{"formula": "MgV4Ru5", "sg": "P4/mmm", "case": "99Ru Mössbauer spectrum", "xc": "r2SCAN meta-GGA", "average Mössbauer isomer shift (IS) referenced to ruthenium metal [mm/s]": 0.02}